We ran HSE06 on monoclinic MgAu2ThS4 in C2/c and found that its computed electronic band gap is 3.04 eV. We ran r2SCAN on trigonal LuCuS2 in P3m1 (absolute temperature 300 K) and found that its ω at 50% κph accumulation (100 nm grains) is 52 1/cm and its ω at 90% κph accumulation (100 nm grains) is 99 1/cm. We ran r2SCANh on triclinic CuPbF6 in P-1 and found that its computed largest gap near EF is 2.217 eV, its computed occupied-unoccupied gap is 2.217 eV and its highest spin moment of any atom is 0.840 μB. When triclinic C11H9Cl2NO2 in P-1 is calculated with r2SCAN+rVV10, the energy above the convex hull is 382 meV/atom, the atomisation energy per atom is 4.87 eV atom⁻¹ and the density is 1.61 g/cm³. When trigonal Ac3Mg2TaO9 in P-3m1 is calculated with r2SCAN, the m* of holes parallel to the (001) plane is 1.6 mₑ and the hole effective mass along c is 11 mₑ. When a substitutional arsenic impurity at the sulfur site in hexagonal Rb2S2 in P-62m (4h site at (1/3, 2/3, 0.18), under growth conditions most favorable to the defect) is calculated with r2SCAN+rVV10 with HSE06 band edges, the formation energy (charge +1, Fermi level at VBM) is 1.57 eV, the formation energy (charge 0, Fermi level at VBM) is 2.24 eV and the formation energy (charge -1, Fermi level at VBM) is 4.29 eV. We ran PBEsol on tetragonal BaScS2F in P4/mmm and found that its lowest zone-center optical phonon frequency (negative if imaginary) is 65.15 1/cm, its mean clamped-ion dielectric constant is 6.200, its orientation-averaged phonon thermal conductivity at 300 K is 4.096 W m⁻¹ K⁻¹, its basal-plane (⊥ c) lattice thermal conductivity at T = 300 K is 3.793 W m⁻¹ K⁻¹, its lattice contribution to the c-axis thermal conductivity at 300 K is 4.701 W m⁻¹ K⁻¹ and its isotopically pure lattice thermal conductivity κ_pure at 300 K, averaged over x, y and z is 4.105 W m⁻¹ K⁻¹. We ran r2SCAN on tetragonal Sc5Mg2Hf in I4/mmm and found that its interband imaginary permittivity ε″ at 3 eV is 9.9 and its interband imaginary permittivity ε″ at 5 eV is 4.7. When a (10-2) slab of monoclinic SnPO3F in P21/c (terminated by F (out of OF), with O (out of OF) and O beneath) is calculated with r2SCAN+rVV10, the tensile surface stress τ averaged over in-plane directions is 0.4 N/m. We ran r2SCAN on AgCrZrS4 in P2/m and found that its rms displacement u_rms of Zr along [100] at T = 298 K is 0.100 Å, its rms displacement of Zr along the b axis at 298 K is 0.085 Å, its rms thermal displacement of Zr atoms parallel to c at 298 K is 0.113 Å, its rms displacement u_rms of S along [100] at T = 298 K is 0.092 Å, its rms displacement of S along the b axis at 298 K is 0.088 Å and its rms thermal displacement of S atoms parallel to c at 298 K is 0.095 Å. When cubic CuMn5Te8 in F-43m is calculated with r2SCAN+rVV10, the d(log moment)/d(log volume) is 0.52 and the bulk modulus (K) is 54.8 GPa. We ran r2SCAN+rVV10 on PtCr2Te6 in P-31m (remark: metallic, and in good metals electrons carry most of the heat) and found that its ratio of bulk to shear moduli (K/G) is 3.03, its vl is 2.72 km/s, its transverse sound velocity is 1.30 km/s, its average sound velocity is 1.47 km/s, its characteristic Debye temperature Θ is 147 K and its minimum lattice thermal conductivity is 0.34 W m⁻¹ K⁻¹. When triclinic K2InBiI4Br2 in P1 is calculated with PBEsol, the electron band mass is 0.24 mₑ. We ran PBEsol on spinel ZnGa2O4 in Fd-3m (+3% uniaxial strain along [110], other dimensions held) and found that its lowest zone-center optical phonon frequency (negative if imaginary) is 122.6 1/cm. We ran r2SCAN on MgCdS2 in R3m and found that its length of lattice vector a is 4.082 Å, its c is 19.97 Å, its density is 3.473 g/cm³ and its ⟨dNN⟩ is 2.474 Å. When tetragonal ordered AgGa0.5Al0.5Te2 in I-4 is calculated with HSE06 + spin-orbit coupling, the 900 K thermoelectric power (TEP) without doping is -389 uV/K.